{"formula": "Hf6CN2", "sg": "No. 162", "xc": "DFT (r2SCAN)", "energy above the hull (EAH) [meV atom⁻¹]": 19, "atomisation energy per atom [eV/atom]": 7.31, "N(E_F) [per eV per atom]": 0.81, "Sommerfeld constant without mass enhancement [mJ/(mol K²)]": 17.28, "mass density [g/cm^3]": 12.98, "energy of formation including the spin-orbit interaction [eV/atom]": -1.160}
{"formula": "VWMoMn", "sg": "P42/mmc", "xc": "PBEsol+DMFT", "Sommerfeld constant [mJ/(mol K²)]": 4.856}